1L-GaGeTe/1L-WSi₂N₄ / r2SCAN+rVV10 / Eb: 16.81 meV Å⁻² / interface spacing: 3.627 Å / interfacial dipole shift: 0.107 eV
MoTeSe on GaTe / r2SCAN+rVV10 / Eb: 14.6 meV Å⁻² / interface spacing: 3.60 Å / interfacial dipole shift: 0.122 eV
1L-CdBr₂/1L-GeSe / r2SCAN+rVV10 / Eb: 13.1 meV Å⁻² / interface spacing: 3.44 Å / interfacial dipole shift: -0.101 eV
1L-Mo₀.₂₅W₀.₇₅Te₂/1L-PtSTe / r2SCAN+rVV10 / Eb: 15.86 meV Å⁻² / interface spacing: 3.902 Å / interfacial dipole shift: -0.066 eV
1L-Mo₀.₂₅W₀.₇₅Te₂/1L-MoTe₂ / r2SCAN+rVV10 / Eb: 17.1 meV Å⁻² / interface spacing: 3.90 Å / interfacial dipole shift: 0.0107 eV
1L-PtTeS/1L-PtS₂ / r2SCAN+rVV10 / Eb: 15.3 meV Å⁻² / interface spacing: 3.25 Å / interfacial dipole shift: 0.125 eV
1L-arsenene/1L-ZrNI / r2SCAN+rVV10 / Eb: 12.78 meV Å⁻² / interface spacing: 3.76 Å / interfacial dipole shift: 0.118 eV
1L-PtTeS/1L-MoTeSe / r2SCAN+rVV10 / Eb: 16.8 meV Å⁻² / interface spacing: 3.29 Å / interfacial dipole shift: 0.237 eV
1L-PtSSe/1L-MoS₂ / r2SCAN+rVV10 / Eb: 16.1 meV Å⁻² / interface spacing: 3.51 Å / interfacial dipole shift: -0.0343 eV
1L-GaGeTe/1L-InSe / r2SCAN+rVV10 / Eb: 12.08 meV Å⁻² / interface spacing: 3.659 Å / interfacial dipole shift: -0.123 eV
Bi2Te2S on Sb2Te3 / r2SCAN+rVV10 / Eb: 14.8 meV Å⁻² / interface spacing: 3.58 Å / interfacial dipole shift: 0.0208 eV
MoSSe on WSi2N4 / r2SCAN+rVV10 / Eb: 19.16 meV Å⁻² / interface spacing: 3.40 Å / interfacial dipole shift: 0.146 eV
SnSe2 on BiTeBr / r2SCAN+rVV10 / Eb: 10.6 meV Å⁻² / interface spacing: 3.48 Å / interfacial dipole shift: 0.00688 eV
1L-WTeSe/1L-WSTe / r2SCAN+rVV10 / Eb: 18.1 meV Å⁻² / interface spacing: 3.73 Å / interfacial dipole shift: 0.100 eV
1L-SnSe₂/1L-ZrNCl / r2SCAN+rVV10 / Eb: 12.06 meV Å⁻² / interface spacing: 3.458 Å / interfacial dipole shift: 0.056 eV
ScOBr on antimonene / r2SCAN+rVV10 / Eb: 9.14 meV Å⁻² / interface spacing: 3.77 Å / interfacial dipole shift: -0.0767 eV
1L-HfNBr/1L-BiTeCl / r2SCAN+rVV10 / Eb: 10.98 meV Å⁻² / interface spacing: 3.389 Å / interfacial dipole shift: -0.01 eV
1L-PtTeSe/1L-PtSSe / r2SCAN+rVV10 / Eb: 15.3 meV Å⁻² / interface spacing: 3.38 Å / interfacial dipole shift: 0.119 eV
1L-PtTeSe/1L-MoSSe / r2SCAN+rVV10 / Eb: 16.28 meV Å⁻² / interface spacing: 3.461 Å / interfacial dipole shift: 0.124 eV
1L-MoSeS/1L-WSTe / r2SCAN+rVV10 (remark: unreliable, as it has next to no gap) / Eb: 18.6 meV Å⁻² / interface spacing: 3.63 Å / interfacial dipole shift: 0.328 eV
1L-Mg(OH)₂/1L-Mo₀.₂₅W₀.₇₅Se₂ / r2SCAN+rVV10 / Eb: 13.9 meV Å⁻² / interface spacing: 2.72 Å / interfacial dipole shift: -0.0971 eV
WTe2 on Mo0.25W0.75Se2 / r2SCAN+rVV10 / Eb: 17.4 meV Å⁻² / interface spacing: 3.74 Å / interfacial dipole shift: -0.0324 eV
1L-WSi₂N₄/1L-HfSe₃ / r2SCAN+rVV10 / Eb: 18.53 meV Å⁻² / interface spacing: 3.417 Å / interfacial dipole shift: -0.086 eV
1L-SnS₂/1L-WTeSe / r2SCAN+rVV10 / Eb: 14.9 meV Å⁻² / interface spacing: 3.47 Å / interfacial dipole shift: 0.0214 eV
1L-LaOBr/1L-HfNBr / r2SCAN+rVV10 / Eb: 11.7 meV Å⁻² / interface spacing: 3.52 Å / interfacial dipole shift: -0.000674 eV
1L-HfS₂/1L-MoTe₂ / r2SCAN+rVV10 / Eb: 15.74 meV Å⁻² / interface spacing: 3.592 Å / interfacial dipole shift: 0.157 eV
1L-YOBr/1L-GeI₂ / r2SCAN+rVV10 / Eb: 9.88 meV Å⁻² / interface spacing: 3.67 Å / interfacial dipole shift: -0.0264 eV